Computed values

r²SCAN predicts that Sc₂TcIn in Fm-3m, No. 225 has a cell volume (16 atoms) of 307.5 Å³. PBEsol predicts that Ta₂NbAsP₂ in Cc, No. 9 has a unit-cell volume of 384.1 Å³, a number of atoms in the cell of 24 and a volume per atom of 16.00 Å³. r²SCAN gives CoPd2Ag in P-6m2 a cell volume of 58.76 Å³ and a number of atoms in the cell of 4. r²SCAN predicts that Th₂CI₃ in Ibam, No. 72 has a unit-cell volume (24 atoms) of 779.8 Å³ and a volume per atom of 32.49 Å³. r²SCAN gives CaCu5-type ThCo₅ a cell volume (6 atoms) of 84.78 Å³. LDA predicts that B₂PN in P4/mmm, No. 123 has a cell volume V of 31.53 Å³ and a number of atoms in the cell of 4. r²SCAN predicts that Co₃Ga₂Ge₂ in Immm, No. 71 has a volume of the unit cell of 180.3 Å³, a number of formula units Z of 2 and a volume per atom of 12.88 Å³. PET-MAD-S 1.6 (machine-learned potential) gives Ta8CuRuRh2 in I4/mmm a unit cell volume of 395.3 Å³ and a number of formula units Z of 2. MACE-MPA-0 (machine-learned potential) predicts that ZrSnTe4 in Imma has a unit cell volume of 835.6 Å³, a number of formula units Z of 4 and a volume per atom of 34.82 Å³. r²SCAN gives In3Al2GaSb6 in P31m a conventional cell volume (Z = 1) of 385.6 Å³. MACE-MPA-0+D3(BJ) (machine-learned potential) predicts that MgCdTiSnO6 in R3 has a unit cell volume (hexagonal axes, Z = 3) of 351.8 Å³ and a volume per atom of 11.73 Å³. PBEsol gives PtPdSi in P6₃/mmc, No. 194 a conventional cell volume of 84.36 Å³ and a number of formula units Z of 2. r²SCAN predicts that Mn₅NiPd₆ in Immm, No. 71 has a conventional cell volume (Z = 2) of 345.8 Å³. r²SCAN gives LiInTh2N4 in Cmmm a volume of the unit cell of 243.8 Å³ and a number of atoms in the cell of 16. HSE06 gives BeO in Fm-3m a unit cell volume of 46.99 Å³ and a number of formula units Z of 4. r²SCAN gives Zn₃As₂ in P4₂/nmc, No. 137 a conventional cell volume (Z = 8) of 812.8 Å³. r²SCAN predicts that SiO2 in P6422 has a cell volume V (9 atoms) of 122.8 Å³. MS0 gives Mg2AsCl in P4/mmm a volume of the conventional unit cell of 81.07 Å³ and a number of formula units Z of 1. PBE+D3(BJ) predicts that In₅GaTe₂Se₄ in P3m1, No. 156 has a cell volume (12 atoms) of 363.1 Å³. HSE06+D3(BJ) predicts that ZrMoS₄ in Pm, No. 6 has a unit cell volume of 110.9 Å³ and a number of formula units Z of 1. r²SCAN predicts that CaMgMnN2 in P21/m has a conventional cell volume of 128.5 Å³ and a number of formula units Z of 2. r²SCAN+rVV10 predicts that ScSiSe₃ in R-3, No. 148 has a unit cell volume (hexagonal axes, Z = 6) of 730.2 Å³ and a volume per atom of 24.34 Å³. SevenNet-l3i5 (machine-learned potential) predicts that Sc₆PdSi₂ in P-62m, No. 189 has a cell volume V of 185.8 Å³ and a number of atoms in the cell of 9. r²SCAN+U predicts that CsNiO₂ in C2/c, No. 15 has a volume of the conventional unit cell (16 atoms) of 353.0 Å³ and a volume per atom of 22.06 Å³. r²SCAN+D3(BJ) predicts that Hg3Zn3S4Te2 in Cm has a volume of the unit cell (24 atoms) of 604.0 Å³. r²SCAN gives AgCuSiTe3 in Cc a unit cell volume of 673.0 Å³ and a number of atoms in the cell of 24. HSE06 gives AgCu₃Al₃ in R3m, No. 160 a volume of the conventional unit cell (hexagonal axes, Z = 3) of 302.1 Å³ and a volume per atom of 14.39 Å³. r²SCAN gives CuReO₄ in I-4, No. 82 a unit cell volume (12 atoms) of 274.2 Å³. rigid-ion Morse (force field) gives BaSrTi2O6 in Fm-3m a unit cell volume of 498.5 Å³, a number of atoms in the cell of 40 and a volume per atom of 12.46 Å³. r²SCAN predicts that Na₃Fe₂O₃N in P2₁, No. 4 has a cell volume (18 atoms) of 236.7 Å³ and a volume per atom of 13.15 Å³. r²SCAN gives Hg2NI in P63/mmc a volume of the conventional unit cell (Z = 4) of 457.3 Å³ and a volume per atom of 28.58 Å³. PET-OMAD-S (machine-learned potential) gives YGa2Al3N6 in P3m1 a volume of the conventional unit cell (12 atoms) of 142.5 Å³.